{"formula": "CrVO₄-III", "xc": "r2SCAN+U", "a-axis CTE at 300 K [ppm/°C]": 3.1, "α_b (300 K) [ppm/°C]": 4.0, "linear thermal expansion coefficient along the c axis at 300 K [ppm/°C]": 6.5}
{"formula": "Ta₃AlC₂ MAX phase", "xc": "r2SCAN", "a-axis CTE at 300 K [ppm/°C]": 6.5, "α_b (300 K) [ppm/°C]": 6.5, "linear thermal expansion coefficient along the c axis at 300 K [ppm/°C]": 4.1}
{"formula": "Sc2S3", "sg": "Fddd", "xc": "r2SCAN", "a-axis CTE at 300 K [ppm/°C]": 10.0, "α_b (300 K) [ppm/°C]": 12.3, "linear thermal expansion coefficient along the c axis at 300 K [ppm/°C]": 10.0}
{"formula": "Gd3 O7 Ru1", "sg": "Cmc2₁, no. 36", "xc": "r2SCAN", "a-axis CTE at 300 K [ppm/°C]": 8.6, "α_b (300 K) [ppm/°C]": -13.6, "linear thermal expansion coefficient along the c axis at 300 K [ppm/°C]": 13.4}